DFT results

* Ni5GaSe2 in I4/mmm, no. 139: PBEsol+DMFT electronic specific heat coefficient 14.504 mJ/(mol K²)
* CuS2 (copper disulfide) in C2/m, no. 12: r²SCAN+rVV10, harmonic, at constant volume constant-volume heat capacity at 298 K (r2SCAN, harmonic approximation) 67.5 J/(mol K)
* Ni14CuAl in Amm2, no. 38: r²SCAN E_hull 44 meV atom⁻¹, atomization energy per atom 4.60 eV/atom, electronic density of states at the Fermi level N(EF) 1.06 per eV per atom, Sommerfeld constant without mass enhancement 39.8 mJ/(mol K²), theoretical density 8.85 g cm⁻³
* TaCo2B in P2_1/c, no. 14: r²SCAN E_hull 27 meV atom⁻¹, atomization energy per atom 6.33 eV/atom, electronic density of states at the Fermi level N(EF) 0.34 per eV per atom, Sommerfeld constant without mass enhancement 3.20 mJ/(mol K²), theoretical density 12.04 g cm⁻³, DFT+SOC formation energy -0.435 eV/atom
* HfZrMo3Cr in R3m, no. 160: PBEsol+DMFT electronic specific heat coefficient 8.856 mJ/(mol K²)
* MgPtAg in C2/m, no. 12: r²SCAN E_hull 106 meV atom⁻¹, atomization energy per atom 3.92 eV/atom, electronic density of states at the Fermi level N(EF) 0.28 per eV per atom, Sommerfeld constant without mass enhancement 2.01 mJ/(mol K²), theoretical density 11.11 g cm⁻³, DFT+SOC formation energy -0.474 eV/atom
* FeAlGe in P4_2/mmc, no. 131: PBEsol+DMFT electronic specific heat coefficient 5.229 mJ/(mol K²)
* Y8Te3Se3S in R-3m, no. 166: r²SCAN+rVV10 E_hull 86 meV atom⁻¹, atomization energy per atom 5.27 eV/atom, electronic density of states at the Fermi level N(EF) 0.33 per eV per atom, Sommerfeld constant without mass enhancement 11.7 mJ/(mol K²), theoretical density 5.59 g cm⁻³, DFT+SOC formation energy -1.699 eV/atom
* NbRh3 in Pm-3m, no. 221: r²SCAN S_vib at 50 K 6.8 J/(mol K), S_vib at 100 K 34.8 J/(mol K), S_vib at 200 K 88.0 J/(mol K), S_vib at 298 K 124.4 J/(mol K), S_vib at 600 K 192.0 J/(mol K), S_vib at 1000 K 242.4 J/(mol K)
* Ti3OsSe8 in C2/m, no. 12: r²SCAN+rVV10 E_hull 81 meV atom⁻¹, atomization energy per atom 4.72 eV/atom, electronic density of states at the Fermi level N(EF) 0.49 per eV per atom, Sommerfeld constant without mass enhancement 13.9 mJ/(mol K²), theoretical density 6.24 g cm⁻³
* Cr2GeC MAX phase in P63/mmc, double counting: fixed, bands: pbesol, kelvin: 600: PBEsol+DMFT at 600 K with a fixed double counting magnetic-ion contribution to the states at the poorer edge of the DMFT gap (0 if there is no gap or a wide band sets it) 0.00 %, electronic heat capacity coefficient by DMFT 12.8 mJ/(mol K²) [measured: Cr2GeC (Cr2AlC type, P63/mmc): Sommerfeld coefficient 26.12 mJ/(mol K²) (specific heat)]
* CaLaSn2 in Amm2, no. 38: r²SCAN E_hull 32 meV atom⁻¹, atomization energy per atom 3.96 eV/atom, electronic density of states at the Fermi level N(EF) 0.65 per eV per atom, Sommerfeld constant without mass enhancement 6.16 mJ/(mol K²), theoretical density 5.53 g cm⁻³, DFT+SOC formation energy -0.827 eV/atom
* Ga8Al in P-1, no. 2: r²SCAN E_hull 96 meV atom⁻¹, atomization energy per atom 2.83 eV/atom, electronic density of states at the Fermi level N(EF) 0.34 per eV per atom, Sommerfeld constant without mass enhancement 7.11 mJ/(mol K²), theoretical density 5.96 g cm⁻³
* Ba2Cu6P3 in P-62m, no. 189: r²SCAN E_hull 28 meV atom⁻¹, atomization energy per atom 3.94 eV/atom, electronic density of states at the Fermi level N(EF) 0.13 per eV per atom, Sommerfeld constant without mass enhancement 3.5 mJ/(mol K²), theoretical density 5.65 g cm⁻³
* CsNbSeS2 in P-1, no. 2: r²SCAN+rVV10 E_hull 83 meV atom⁻¹, atomization energy per atom 4.49 eV/atom, electronic density of states at the Fermi level N(EF) 0.23 per eV per atom, Sommerfeld constant without mass enhancement 2.65 mJ/(mol K²), theoretical density 4.11 g cm⁻³
* Mg4CuZn2 in R-3m, no. 166: r²SCAN E_hull 99 meV atom⁻¹, atomization energy per atom 1.98 eV/atom, electronic density of states at the Fermi level N(EF) 0.32 per eV per atom, Sommerfeld constant without mass enhancement 5.25 mJ/(mol K²), theoretical density 3.75 g cm⁻³